Calculated properties

## RbInReO₄Br₃ (No. 1), temperature: 300
Boltzmann equation in PET-MAD, on a structure that the potential relaxed and DFT didn't results
mean relative phonon linewidth at 300 K (BTE, machine-learning potential): 36.46 %

## CrTiSbO6 (P42nm), temperature: 300, grain: 50
Boltzmann equation in PET-OMat, on a structure that the potential relaxed and DFT didn't results
mean relative phonon linewidth at 300 K (BTE, machine-learning potential): 1.27 %
relative weight of the Wigner coherence term in κ_lat at 300 K (BTE with an ML interatomic potential): 3.13 %
relative contribution of four-phonon processes to the scattering of heat-carrying modes at 300 K, from the Boltzmann transport equation with a machine-learned potential: 3.6 %
cutoff MFP giving half of the total lattice thermal conductivity at 300 K by the BTE with a machine-learned force field: 64.1 nm